Calculations on Cu3TeS2 (#44) with r2SCAN meta-GGA yield a shear modulus of 13 GPa and a Young's modulus of 37 GPa.

Calculations on Sc5GeSe5 (#12) with r2SCAN meta-GGA yield a shear modulus of 50 GPa and a Young's modulus of 123 GPa.